Calculated properties

When Ga₂Po₅ (#87) is calculated with r2SCAN with spin–orbit coupling, the r2SCAN-calculated gap including spin-orbit effects is 0.38 eV.
When a native Ge interstitial in ordered Sn₀.₅Ge₀.₅O₂ (#109) is calculated with r2SCAN with HSE06 band edges (remark: further charges may be stable), the transition level (4+/2+) above Ev is 1.99 eV, the transition level (4+/2+) below Ec is 1.07 eV, the double donor level (2+/+) above Ev is 3.00 eV, the double donor level (2+/+) below Ec is 0.06 eV, the donor level (+/0) above Ev is 3.04 eV and the donor level (+/0) below Ec is 0.01 eV.
We ran r2SCAN with spin–orbit coupling on BaMg2N2 (P-3m1) and found that its SOC-induced valence-band spin splitting is 0.00 meV, its linear-in-k valence-band spin-splitting parameter is 0.00 eV Å, its conduction-electron spin splitting is 0.00 meV and its spin-splitting parameter α of the conduction band is 0.00 eV Å.
When pyroxene CaCoGe₂O₆ is calculated with r2SCAN+U, the √⟨u_a²⟩ of Ca at 298 K is 0.093 Å, the rms displacement of Ca along the b axis at 298 K is 0.081 Å, the √⟨u_c²⟩ of Ca at 298 K is 0.083 Å, the √⟨u_a²⟩ of Co at 298 K is 0.077 Å, the rms displacement of Co along the b axis at 298 K is 0.076 Å and the √⟨u_c²⟩ of Co at 298 K is 0.070 Å.